With DFT (r2SCAN), we obtain for holmium aluminate (space group Pnma, No. 62) an elastic modulus c11 of 330 GPa, an elastic modulus c12 of 144 GPa, an elastic modulus c13 of 138 GPa, an elastic modulus c22 of 365 GPa, an elastic modulus c23 of 149 GPa and an elastic modulus c33 of 396 GPa.
Calculations on holes in the valence band of Ca5As3F (space group I4/mcm, No. 140) with r2SCAN+SOC yield a (PF/τ)_max (300 K, abs(S) ≥ 100 μV/K) of 4.2 ×10¹⁰ W/(m K² s).
With PBEsol+D3(BJ), we obtain for Ba2CaS3 (space group P-3m1, No. 164) a volume of 27.6 Å³/atom.
Calculations on Ta (110) on a ZrO2 (001) (baddeleyite type) substrate with r2SCAN+rVV10 (remark: this method failed a lab check: a work of adhesion's change between two substrates) yield an interfacial work of separation of 2.56 J/m2, a work of adhesion (limited to the metal's work of cohesion) of 2.56 J/m2 and an angle of contact of 96 °.
With DFT (r2SCAN), we obtain for VMoSi (space group P-62m) a C_abs/V of a small sphere in water (400–700 nm) of 11 μm²/μm³ and a C_abs/V of a small sphere in water (700–1350 nm) of 3.1 μm²/μm³.
With r2SCAN+rVV10, we obtain for KCu2IBr2 (space group P21/m) a Cu quadrupolar coupling constant CQ (absolute value) of 10.3 MHz, a highest ν_NQR(Cu) of 5.46 MHz, a principal EFG component Vzz at the I site of 31.9 ×10²¹ V/m², an asymmetry parameter of the electric field gradient at I of 0.27, an I quadrupolar coupling constant CQ (absolute value) of 531 MHz and a highest ν_NQR(I) of 157 MHz.
Calculations on ScMn3Ge2 (space group P63/mmc, No. 194) with DFT (r2SCAN) yield an interband contribution to ε2 at 3 eV of 11 and an interband contribution to ε2 at 5 eV of 11.
With DFT-PBEsol, we obtain for copper aluminum telluride (space group P42/m, No. 84) a ⟨ε∞⟩ of 7.588 and a directionally averaged long-wavelength refractive index of 2.755. As measured, CuAlTe2 (chalcopyrite, I-42d) has a refractive index of 3.3.
With DFT (r2SCAN), we obtain for CsMo3S3 (space group P63/m, No. 176) a principal EFG component Vzz at the Cs site of 6.76 ×10²¹ V/m², an asymmetry parameter of the electric field gradient at Cs of 0.00, a Cs quadrupolar coupling constant CQ (absolute value) of 0.560 MHz, a highest ν_NQR(Cs) of 0.120 MHz, a principal EFG component Vzz at the Mo site of 6.79 ×10²¹ V/m² and an asymmetry parameter of the electric field gradient at Mo of 0.74.
Calculations on Ba2Ag2CuZnF14 (space group C2/c, No. 15) with r2SCAN+U yield a principal EFG component Vzz at the Ag site of -2.54 ×10²¹ V/m², an asymmetry parameter of the electric field gradient at Ag of 0.28, a principal EFG component Vzz at the Ba site of -3.92 ×10²¹ V/m², an asymmetry parameter of the electric field gradient at Ba of 0.54, a Ba quadrupolar coupling constant CQ (absolute value) of 22.4 MHz and a highest ν_NQR(Ba) of 11.7 MHz.
Calculations on BaPd(IO3)4 (space group P1, No. 1) with DFT (r2SCAN) (remark: signs depend on the cell's orientation) yield a lattice contribution to the linear electro-optic coefficient r33 of 6.24 pm/V, a lattice contribution to the linear electro-optic coefficient r32 of -2.84 pm/V, a lattice contribution to the linear electro-optic coefficient r11 of -2.11 pm/V, a lattice contribution to the linear electro-optic coefficient r43 of -2.03 pm/V, a lattice contribution to the linear electro-optic coefficient r21 of -2.28 pm/V and a lattice contribution to the linear electro-optic coefficient r53 of -1.73 pm/V.
Calculations on CsTi3O(PO4)(P2O7)2 (space group Cm, No. 8) with DFT (r2SCAN) yield a nearest-neighbour bond length d(P–O) of 1.50 Å, a nearest-neighbour bond length d(Ti–O) of 1.82 Å and a nearest-neighbour bond length d(Cs–O) of 3.12 Å.
Calculations on a neutral Te vacancy defect in BaCaYCuTeSe3 (space group Cmc21, No. 36) with r2SCAN+rVV10 yield a total magnetic moment difference (cell with one vacancy minus perfect cell) of 0.49 Bohr magnetons.
With DFT (r2SCAN), we obtain for Ra2ZnN2 (space group I4/mmm, No. 139) an average QTAIM charge of Ra of 1.41 e, an average QTAIM charge of Zn of 0.53 e and an average QTAIM charge of N of -1.68 e.
Calculations on Ge26Si5Se69 glass with r2SCAN with HSE06's shift (remark: a learned potential made the glass) yield a refractive index at 1550 nm of 2.392.
Calculations on ScNbF8 (space group Amm2, No. 38) with G0W0+BSE yield a binding energy of the lowest Q = 0 exciton of 1.835 eV, a photon energy of the first optically allowed exciton resonance of 6.887 eV, an absorption edge at α = 10 μm⁻¹ of 7.068 eV, a reflectivity at 589 nm of 5.873 % and a refractive index at 589 nm of 1.640.
Calculations on electrons in La3Ga2AlO9 (space group P-3m1) with HSE06+SOC yield a peak τ-scaled power factor σS²/τ at 300 K of 5.7 ×10¹⁰ W/(m K² s), a peak τ-scaled power factor σS²/τ at 600 K of 16 ×10¹⁰ W/(m K² s) and a peak τ-scaled power factor σS²/τ at 900 K of 28 ×10¹⁰ W/(m K² s).
Calculations on Pt2ZrGa (space group Fm-3m, No. 225) with DFT (r2SCAN) yield a N_5d(EF) of Pt in states/(eV·Pt atom) of 0.37, a N_4d(EF) of Zr in states/(eV·Zr atom) of 0.69, a N_4s(EF) of Ga in states/(eV·Ga atom) of 0.061 and a N_4p(EF) of Ga in states/(eV·Ga atom) of 0.38.
With DFT (LDA), we obtain for NaLiZnTe2 (space group P3m1, No. 156) a hole conductivity effective mass (directional harmonic mean) of 0.325 m0.
With r2SCAN+SOC, we obtain for C17H14ClN3O4 (space group C2/c, No. 15) a hole-band spin splitting of 0.00 meV, a valence-band spin-splitting strength αv of 0.00 eV Å, a CB spin splitting of 0.00 meV and a spin-splitting parameter α of the conduction band of 0.00 eV Å.
Calculations on InSb2Te4 (space group Cmcm, No. 63) with r2SCAN+rVV10 yield a real part of the relative permittivity at 633 nm of 2.0 and an imaginary part of the dielectric function at 633 nm of 36.
Calculations on the complex formed by N replacing P and Te replacing P in gallium(III) phosphide with hybrid DFT (HSE06) (remark: the host may rearrange around N_P–Te_P(-1)) yield a pair binding energy (EF at the CBM, > 0 is attractive) of 0.76 eV.
With DFT (r2SCAN), we obtain for FrK(ClO4)2 (space group R-3m, No. 166) an average QTAIM charge of Fr of 0.96 e, an average QTAIM charge of K of 0.91 e, an average QTAIM charge of Cl of 3.32 e and an average QTAIM charge of O of -1.06 e.
With DFT-PBEsol, we obtain for In2Al5As6Bi (space group R3m, No. 160) a mean density of states in a window of roughly ±0.4 eV centred on EF of 0.136 states/eV per atom.
With DFT (r2SCAN), we obtain for CuMg30MnO32 (space group P4/mmm) a mean-field critical temperature of 375 K, a TCW of -107 K and a total magnon bandwidth W_mag of 301 meV.
Calculations on C10H6N4O4S2 (space group P21/c, No. 14) with hybrid DFT (HSE06) yield a theoretical direct band gap of 2.10 eV and a theoretical Eg (with SOC) of 2.10 eV.
Calculations on K2GeBr4 (space group I4/mmm, No. 139) with DFT (r2SCAN) yield a Debye temperature from elastic constants of 164.8 K.
With DFT-PBEsol, we obtain for P replacing N in Ti2ZnN (space group P63/mmc, No. 194) (1 out of 8) a ΔE_sub of 3.59 eV.
With r2SCAN with HSE06's shift, we obtain for Ge31Sb36Se33 glass (remark: a learned potential made the glass) a refractive index at 1550 nm of 4.580.
Calculations on GeSi15 (space group P1) with DFT (r2SCAN) yield an elastic modulus c44 of 80.8 GPa, an elastic modulus c55 of 80.8 GPa, an elastic modulus c66 of 52.6 GPa, an elastic modulus c14 of 0.0 GPa, an elastic modulus c15 of 0.0 GPa and an elastic modulus c16 of 0.0 GPa.
Calculations on BaGaSi (space group P-6m2) with DFT (r2SCAN) yield an average QTAIM charge of Ba of 1.17 e, an average QTAIM charge of Ga of -0.37 e and an average QTAIM charge of Si of -0.80 e.
With DFT (r2SCAN), we obtain for YAgIn (space group Pnma) an interband contribution to ε2 at 0.5 eV of 37, an interband contribution to ε2 at 0.75 eV of 39, an interband contribution to ε2 at 1 eV of 41, an interband contribution to ε2 at 1.25 eV of 26, an interband contribution to ε2 at 1.5 eV of 17 and an interband contribution to ε2 at 2 eV of 9.9.